ordered Ba0.8Sr0.2 (No. 166) / r2SCAN / energy above hull: 1 meV/atom / cohesive energy: 2.01 eV/atom / states at Fermi level: 0.76 per eV per atom / unenhanced Sommerfeld coefficient: 1.78 mJ/(mol K²) / density: 3.23 g/cm³
InAl3N3P (No. 6) / PET-OMAD-S (machine-learned potential) / lowest optical phonon at the zone centre (negative if imaginary): 111.7 cm⁻¹ / mean linear thermal expansion coefficient at 300 K: 4.450 10⁻⁶/K / mean Grüneisen parameter at 300 K: 0.827 / heat capacity at constant pressure at 300 K: 145.44 J/(mol K) / entropy at 298.15 K: 130.48 J/(mol K)
Y2Pd6Sn (P-3m1) / r2SCAN / energy above hull: 77 meV/atom / cohesive energy: 4.79 eV/atom / states at Fermi level: 0.42 per eV per atom / unenhanced Sommerfeld coefficient: 8.82 mJ/(mol K²) / density: 9.20 g/cm³ / formation energy with spin-orbit coupling: -0.771 eV/atom
CuGaTeSe (No. 24) / r2SCAN+rVV10 / isochoric heat capacity (50 K): 36.8 J/(mol K) / isochoric heat capacity (100 K): 69.2 J/(mol K) / isochoric heat capacity (200 K): 90.0 J/(mol K) / isochoric heat capacity (298 K): 95.2 J/(mol K) / isochoric heat capacity (600 K): 98.4 J/(mol K) / isochoric heat capacity (1000 K): 99.2 J/(mol K)
YNiS3 (No. 62), -1% biaxial strain in the (001) plane / PBEsol+DMFT / electronic heat capacity coefficient γ: 6.370 mJ/(mol K²)
Mg3NiIn3Ge2 (No. 189) / r2SCAN / energy above hull: 107 meV/atom / cohesive energy: 2.88 eV/atom / states at Fermi level: 0.18 per eV per atom / unenhanced Sommerfeld coefficient: 3.78 mJ/(mol K²) / density: 5.81 g/cm³
LaLuCu2O5 (No. 8) / PBEsol+DMFT / electronic heat capacity coefficient γ: 12.420 mJ/(mol K²)
half-Heusler MgCuBi (No. 216) / r2SCAN / heat capacity at constant pressure at 300 K: 74.4 J/(mol K) / specific heat at 300 K: 0.250 J/(g K) / electrons part of heat capacity: 0.3 J/(mol K)
TiTa2C2 (No. 15) / r2SCAN / energy above hull: 121 meV/atom / cohesive energy: 7.90 eV/atom / states at Fermi level: 0.55 per eV per atom / unenhanced Sommerfeld coefficient: 6.45 mJ/(mol K²) / density: 11.37 g/cm³ / formation energy with spin-orbit coupling: -0.735 eV/atom
SrPd6Al12 (R-3m) / r2SCAN / energy above hull: 72 meV/atom / cohesive energy: 4.29 eV/atom / states at Fermi level: 0.19 per eV per atom / unenhanced Sommerfeld coefficient: 8.7 mJ/(mol K²) / density: 5.34 g/cm³
PuBr2 (No. 164) / r2SCAN+rVV10 / energy above hull: 37 meV/atom / cohesive energy: 4.00 eV/atom / states at Fermi level: 0.41 per eV per atom / unenhanced Sommerfeld coefficient: 2.88 mJ/(mol K²) / density: 7.35 g/cm³ / formation energy with spin-orbit coupling: -1.722 eV/atom
Gd4Ru6O19 (No. 197) / r2SCAN / energy above hull: 80 meV/atom / cohesive energy: 5.73 eV/atom / states at Fermi level: 0.19 per eV per atom / unenhanced Sommerfeld coefficient: 13.3 mJ/(mol K²) / density: 7.55 g/cm³